{"formula": "amorphous Ta2O5", "case": "Si on Ta's site", "xc": "DFT-HSE06", "remark": "this method missed its lab check; a learned potential made the glass; only 3 of 6 sites gave a value", "site-to-site standard deviation of the vertical transition level (0 → -1) relative to the valence band maximum [eV]": 0.27, "site-to-site standard deviation of the vertical transition level (-3 → -2) relative to the valence band maximum [eV]": 0.41}
{"formula": "GaPd2Ti2Sb", "sg": "I-42d", "xc": "DFT-r2SCAN", "mean ε_∞": 21.90}
{"formula": "TaRh3 in contact with ZnO(10-10)", "xc": "DFT-r2SCAN", "interfacial energy [J m⁻²]": 1.89}
{"formula": "Np2BaRb2O7", "sg": "I4/mmm", "xc": "r2SCAN+U", "modulus of the barium nuclear quadrupole coupling e²Qq/h [MHz]": 11.2, "max. NQR freq. (Ba) [MHz]": 5.60}
{"formula": "Pt2NiCo", "sg": "Pmmm", "xc": "DFT-r2SCAN", "magnitude of m_s(Co) with SOC [Bohr magnetons]": 2.22, "magnitude of m_s(Ni) with SOC [Bohr magnetons]": 0.93, "magnitude of m_s(Pt) with SOC [Bohr magnetons]": 0.38, "net spin magnetisation including spin-orbit coupling [μB per formula unit]": 3.69}
{"formula": "SnIn2MgN4", "sg": "I-42m", "xc": "DFT-HSE06", "average electron effective mass [mₑ]": 0.13}
{"formula": "TiPb3O5", "sg": "P21", "xc": "DFT-HSE06", "calculated min. direct gap [eV]": 3.79}
{"formula": "RhNi2Te4", "sg": "P-1", "xc": "DFT-r2SCAN", "product of resistivity and electron mean free path along the least favourable axis [×10⁻¹⁶ Ω m²]": 32.6}
{"formula": "Zr2HfCa3N6", "sg": "C2/m", "case": "(512) surface plane, CaZrN2 (out of Zr2HfCa3N6) termination above Ca2HfZrN4 (out of Zr2HfCa3N6) and Zr2HfCa3N6", "xc": "DFT-r2SCAN", "mean tensile surface stress (τ_11 + τ_22)/2 [N/m]": 0.7}
{"formula": "Sr2Pd3AuAs4", "sg": "P-4m2", "xc": "DFT-r2SCAN", "ω_p [eV]": 3.90, "Fermi-surface rms average of v_F [×10⁵ m/s]": 5.97, "ρ·λ [×10⁻¹⁶ Ω m²]": 20.5, "lowest free-carrier plasma energy [eV]": 2.77, "largest intraband plasma frequency [eV]": 4.35, "ρ_0λ along the best axis [×10⁻¹⁶ Ω m²]": 16.7}
{"formula": "NiBa2Ge2O7", "sg": "P-421m", "xc": "PET-OMat-S (machine-learned potential)", "remark": "without LO-TO splitting", "highest-frequency Γ mode without LO–TO splitting [cm-1]": 770}
{"formula": "ordered Mg0.5Cd0.25Zn0.25S", "sg": "I-42m", "case": "(110) surface plane", "xc": "DFT-r2SCAN", "surface energy γ [J m⁻²]": 0.59}